Computed values

Within r²SCAN, Ag2PbVO4 (P-6m2) (remark: another spin order may be lower) is found to have a net magnetic moment of 1.00 μB/formula unit. Within r²SCAN, CuCdGaS3 (I-42d) is found to have a total spin moment per formula unit of 0.00 μB. Within r²SCAN, half-Heusler LuPtBi (F-43m, No. 216) is found to have a net moment per formula unit of 0.00 μB. Within r²SCAN, Y<sub>2</sub>Pd<sub>5</sub>Ga<sub>5</sub> (Pmmm, No. 47) is found to have a total spin moment of 0.00 μB/formula unit.